NiAlP glass (atomic ratio Ni:Al:P = 64:20:16) was studied in r2SCAN (remark: a learned potential made the glass), where its N(E_F) equals 0.47 per eV per atom and its bare linear-in-T coefficient of the electronic specific heat equals 1.3 ×10⁻⁴ k_B/K per atom.

ScCuIn5 [P4/mmm] was studied in r2SCAN, where its energy above the convex hull equals 40 meV atom⁻¹, its cohesive energy equals 3.07 eV atom⁻¹, its N(E_F) equals 0.38 per eV per atom, its bare Sommerfeld coefficient equals 6.16 mJ/(mol K²) and its mass density equals 7.34 g/cm3.